Computed values

Task: estimate the r2SCAN meta-GGA result for the (100) surface of Ti3InN (Pm-3m) (remark: on the Ti2N side of (100), with the saddle 2.09 eV below the gas).
Answer: ΔE‡_diss from N2(g) (r²SCAN) 0.00 eV